Calculated properties

## ordered ZnSe0.875S0.125 in C2
a photovoltaic cell's simulation (drift-diffusion, with HSE06's gap and AMSET on r2SCAN's bands) results
monochromatic cell efficiency η at 520 nm: 61.1 %
fill factor (FF) under a 520 nm laser: 85 %
Isc per watt of incident laser power at 520 nm: 388 mA/W
open-circuit photovoltage under laser excitation at 520 nm: 1.86 V